## KBaRhH6 (space group F-43m, No. 216)
r2SCAN results
unit-cell volume: 513.4 Å³
number of atoms in the cell: 36

## CaReF6 (space group R-3m, No. 166)
HSE06 results
volume of the conventional unit cell (hexagonal axes, 24 atoms): 310.7 Å³